{"formula": "As₂Hf₂STe", "sg": "Imm2", "xc": "DFT (r2SCAN)", "colour CIELAB (L*)": 70, "colour CIELAB (a*)": 1, "colour CIELAB (b*)": 1, "colour CIELAB (C*)": 1}
{"formula": "MnTaTi", "sg": "Imma", "xc": "DFT (r2SCAN)", "colour CIELAB (L*)": 81, "colour CIELAB (a*)": 0.00, "colour CIELAB (b*)": 4, "colour CIELAB (C*)": 4}
{"formula": "Cu₂Ga₄PdY", "sg": "R-3m", "xc": "DFT (r2SCAN)", "colour CIELAB (L*)": 78, "colour CIELAB (a*)": -1, "colour CIELAB (b*)": 1, "colour CIELAB (C*)": 1}
{"formula": "Pt2MnGa", "sg": "P4/mmm", "xc": "DFT (r2SCAN)", "colour CIELAB (L*)": 74, "colour CIELAB (a*)": 3, "colour CIELAB (b*)": 0.00, "colour CIELAB (C*)": 3}